Calculated properties

Formula & Symmetry & Method & Cell volume (8 atoms) [Å³] & Volume per atom [Å³] \\
\hline
CaZn & Cmcm & r2SCAN & 209.5 & 26.19 \\